DFT results

r²SCAN with HSE06 band edges run on indium fluoride (InF3) (No. 167), F vacancy defect (Vac_F) finished: trap level Et − Ev (−1/+1) = 5.34 eV, trap depth Ec − Et (−1/+1) = 1.12 eV
HSE06 run on Rb6InP3S14 (C2/c), As on S's site, site 8f at 0.13 0.39 0.24 finished: trap level Et − Ev (0/+1) = 0.78 eV, trap depth Ec − Et (0/+1) = 2.28 eV, trap level Et − Ev (−1/0) = 1.80 eV, trap depth Ec − Et (−1/0) = 1.26 eV
PBE0 run on cubic Y2O3 (Ia-3), N on O's site next to interstitial H (remark: the host may rearrange around N_O–H_i(+5); N_O–H_i(+5) may not be converged) finished: trap level Et − Ev (+4/+5) = 1.28 eV
HSE06 run on lanthanum oxyorthosilicate (La2SiO5) (No. 15), N atom occupying an O lattice site (N_O), Wyckoff site 8f, x = 0.2, y = 0.44, z = 0.43 finished: trap level Et − Ev (0/+1) = 1.10 eV, trap depth Ec − Et (0/+1) = 4.46 eV, trap level Et − Ev (−1/0) = 2.22 eV, trap depth Ec − Et (−1/0) = 3.35 eV
r²SCAN+rVV10 with HSE06 band edges run on C10H14N8O4S2 (P21/c), N vacancy, site 4e at 0.04 0.16 0.6 (remark: further charges may be stable) finished: trap level Et − Ev (0/+1) = 1.52 eV, trap depth Ec − Et (0/+1) = 3.47 eV, trap level Et − Ev (−1/0) = 2.62 eV, trap depth Ec − Et (−1/0) = 2.36 eV
HSE06 run on 4M-yttrium fluoroselenide, O atom occupying a F lattice site (O_F), reduced coordinates (0.55, 0.25, 0.04), position 2e finished: trap level Et − Ev (−1/0) = 0.04 eV, trap depth Ec − Et (−1/0) = 3.01 eV
r²SCAN with HSE06 band edges run on scandium(III) sulfide (Sc2S3) (No. 12), P atom occupying a S lattice site (P_S), crystallographic position 8j, x/a = 0.25, y/b = 0.34, z/c = 0.76 finished: trap level Et − Ev (−1/0) = 0.74 eV, trap depth Ec − Et (−1/0) = 1.17 eV
HSE06 run on InAsSe3 (No. 36), Fe atom occupying an As lattice site (Fe_As) finished: trap level Et − Ev (−1/0) = 0.17 eV, trap depth Ec − Et (−1/0) = 1.05 eV